Computed values

Within r²SCAN+rVV10, AuBa2N (#166) is found to have a vibrational free energy (50 K) of 19 meV/atom, a vibrational free energy (100 K) of 10 meV/atom, a vibrational free energy (200 K) of -21 meV/atom, a vibrational free energy (298 K) of -65 meV/atom, a vibrational free energy (600 K) of -241 meV/atom and a vibrational free energy (1000 K) of -534 meV/atom.
Within r2SCAN meta-GGA, Ba2In2O5 (Ima2) is found to have a vibrational free energy (50 K) of 47 meV/atom, a vibrational free energy (100 K) of 44 meV/atom, a vibrational free energy (200 K) of 29 meV/atom, a vibrational free energy (298 K) of 5 meV/atom, a vibrational free energy (600 K) of -109 meV/atom and a vibrational free energy (1000 K) of -317 meV/atom.